Calculated properties

formula	symmetry	theory	distance to the next valence band [eV]
hexagonal K3DySi2O7	P6_3/mcm, #193	DFT (r2SCAN)	0.00
Rb2KTl3Cl6	C2/m	r²SCAN+rVV10	0.00
rhombohedral Li3Y3TiS8	R-3m, #166	DFT (r2SCAN)	0.02
orthorhombic Ba2MgP2	Ibam, #72	r²SCAN+rVV10	0.22
Fr2Ni3S4	Fmmm	r²SCAN+rVV10	0.02
orthorhombic La2AgAlS5	Cmc2_1, #36	DFT (r2SCAN)	0.00
Tl(IO3)3	R-3	r²SCAN+rVV10	0.00
triclinic Ca3AlTi2Si3O14F	P-1, #2	DFT (r2SCAN)	0.01
triclinic CsKSiOS2	P-1, #2	r²SCAN+rVV10	0.10
triclinic TlHfPS5	P-1, #2	r²SCAN+rVV10	0.07
triclinic C7H6BrN3O	P-1, #2	r²SCAN+rVV10	0.00
monoclinic KBeH3	P2_1/c, #14	DFT (r2SCAN)	0.66